[r2SCAN] Sc2Se (scandium selenide) in P-3m1, No. 164: colour CIELAB (L*) = 69, colour CIELAB (a*) = -2, colour CIELAB (b*) = 5, colour CIELAB (C*) = 5